AlB<sub>3</sub>N<sub>4</sub> (Pm, no. 6), -1.5% [001] uniaxial strain by DD-PBE0 -> computed smallest direct gap 5.203 eV
ZrSe<sub>2</sub>I<sub>2</sub> (C2/m, no. 12), +2% (001) biaxial strain, out-of-plane dimension fixed by optB88-vdW -> computed smallest direct gap 1.148 eV
LiAgTe (Cmme) by DSH -> computed smallest direct gap 3.512 eV
Hf<sub>2</sub>SnSSe<sub>5</sub> (P3m1, no. 156) by rev-vdW-DF2 -> computed smallest direct gap 1.026 eV